Calculated properties

According to r²SCAN, C15 CaPd2 in Fd-3m has a total magnetic moment per atom of 0.00 μ_B/atom. According to PBE, Ge2VO6 in P42/mnm has a total magnetic moment per atom of 0.00 μ_B/atom. According to r²SCAN, CeIr4PtSi2 in Immm has a total magnetic moment per atom of 0.03 μ_B/atom. At the r²SCAN level, ZrBeB in P63/mmc shows a total magnetic moment per atom of 0.00 μ_B/atom. At the r2SCAN+rVV10 level, K2Ra2V3F12 in P-3m1 (remark: the magnetic order is undecided) shows a total magnetic moment per atom of 0.00 μ_B/atom. According to r²SCAN, Na3CoH6 in R-3 has a total magnetic moment per atom of 0.00 μ_B/atom. At the r²SCAN level, Ba3SnH2 in Cmcm shows a total magnetic moment per atom of 0.00 μ_B/atom. According to r²SCAN, KNi2P2 in Cmcm has a total magnetic moment per atom of 0.00 μ_B/atom.